DFT results

SrMgZnF6 in #149 by DSH -> calculated direct gap Eg,dir 11.94 eV
BaAgSeF in P4/nmm by DD-RSH-CAM -> calculated direct gap Eg,dir 2.820 eV